DFT results

We ran HSE06 on a native silicon interstitial in beta-K2SO4-type dibarium silicate and found that its ZPL energy for hole capture by the +1 charge state is 3.70 eV, its lattice reorganization energy λ (h⁺ capture, initial q = +1) is 1.64 eV, its vertical emission energy for radiative hole capture by the +1 state is 2.06 eV and its photoluminescence linewidth at 300 K for recombination of a valence-band hole with the defect in charge state +1 is 0.77 eV. We ran r2SCAN with HSE06 band edges on a magnesium atom occupying a lithium lattice site in lithium hexafluorohafnate [P-31m, #162] (remark: further charges may be stable) and found that its ZPL energy for hole capture by the 0 charge state is 7.85 eV, its lattice reorganization energy λ (h⁺ capture, initial q = 0) is 1.56 eV, its mean phonon energy of the q → q + 1 hole-capture transition with q = 0 is 67 meV, its lower-bound estimate of the Huang–Rhys parameter S for hole trapping in charge state 0 is 23.1, its classical barrier height E_b for nonradiative h⁺ capture at q = 0 is 6.35 eV and its vertical emission energy for radiative hole capture by the 0 state is 6.29 eV. When a sulfur atom occupying an oxygen lattice site in paralaurionite (lead chloride hydroxide) is calculated with r2SCAN+rVV10 with HSE06 band edges, the zero-phonon energy for electron capture at a centre of charge +1 is 2.91 eV, the structural relaxation energy after a defect of charge +1 captures an electron is 1.19 eV, the mean energy of the phonons coupled to electron capture by a center of charge +1 is 44 meV, the lower limit of the Huang-Rhys parameter for electron capture at q = +1 is 26.8, the classical ΔE_b for nonradiative electron capture at charge +1 is 0.62 eV and the photoluminescence peak energy for radiative recombination of a conduction-band electron with the defect in charge state +1 is 1.72 eV. We ran r2SCAN with HSE06 band edges on a manganese atom occupying an indium lattice site in InPS4 [I-4, #82] and found that its zero-phonon energy for electron capture at a centre of charge 0 is 2.30 eV, its structural relaxation energy after a defect of charge 0 captures an electron is 0.48 eV, its mean energy of the phonons coupled to electron capture by a center of charge 0 is 42 meV, its lower limit of the Huang-Rhys parameter for electron capture at q = 0 is 11.5 and its photoluminescence peak energy for radiative recombination of a conduction-band electron with the defect in charge state 0 is 1.83 eV. When a scandium antisite on the silver site in AgScSe2 [P-3m1, #164] is calculated with r2SCAN with HSE06 band edges (remark: further charges may be stable), the ZPL energy for hole capture by the +1 charge state is 1.10 eV, the lattice reorganization energy λ (h⁺ capture, initial q = +1) is 0.23 eV, the mean phonon energy of the q → q + 1 hole-capture transition with q = +1 is 26 meV, the lower-bound estimate of the Huang–Rhys parameter S for hole trapping in charge state +1 is 8.7, the classical barrier height E_b for nonradiative h⁺ capture at q = +1 is 0.82 eV and the vertical emission energy for radiative hole capture by the +1 state is 0.87 eV. When O vacancy in Y3ScO6 [R-3] (site 18f at 0.03 0.21 0.4) is calculated with HSE06 (remark: further charges may be stable), the ZPL energy for hole capture by the +1 charge state is 3.22 eV, the lattice reorganization energy λ (h⁺ capture, initial q = +1) is 1.06 eV, the mean phonon energy of the q → q + 1 hole-capture transition with q = +1 is 52 meV, the lower-bound estimate of the Huang–Rhys parameter S for hole trapping in charge state +1 is 20.4, the classical barrier height E_b for nonradiative h⁺ capture at q = +1 is 1.11 eV and the vertical emission energy for radiative hole capture by the +1 state is 2.16 eV. When Al on Ti's site in CaTiSiO5 [C2/c] is calculated with r2SCAN with HSE06 band edges, the zero-phonon energy for electron capture at a centre of charge 0 is 3.47 eV, the structural relaxation energy after a defect of charge 0 captures an electron is 1.57 eV, the mean energy of the phonons coupled to electron capture by a center of charge 0 is 70 meV, the lower limit of the Huang-Rhys parameter for electron capture at q = 0 is 22.3, the classical ΔE_b for nonradiative electron capture at charge 0 is 0.57 eV and the photoluminescence peak energy for radiative recombination of a conduction-band electron with the defect in charge state 0 is 1.90 eV. When Ba vacancy in Ba4PtTi2O10 [Cmce] (site 8f at 0 0.23 0.1) is calculated with r2SCAN with HSE06 band edges (remark: further charges may be stable), the zero-phonon energy for electron capture at a centre of charge -1 is 2.79 eV, the structural relaxation energy after a defect of charge -1 captures an electron is 0.78 eV, the mean energy of the phonons coupled to electron capture by a center of charge -1 is 68 meV, the lower limit of the Huang-Rhys parameter for electron capture at q = -1 is 11.5, the classical ΔE_b for nonradiative electron capture at charge -1 is 1.28 eV and the photoluminescence peak energy for radiative recombination of a conduction-band electron with the defect in charge state -1 is 2.00 eV.